DFT results

At the an independent-particle absorption spectrum (r2SCAN, shifted to HSE06's gap) level, chalcopyrite CuAlTe2 (gap: HSE06, wavelength: 800, thickness: 500) shows a theoretical absorption onset relative to the band gap of 0.09 eV, a RI at 800 nm of 2.98 and an optical anisotropy Δn (800 nm) of 0.007. When it is measured, the refractive index is 3.3 (chalcopyrite).
At the PBE+D3(BJ) level, a 2D sheet of NbSSe (No. 160) (2 layers) shows an energy of cleavage of 0.6 J/m2.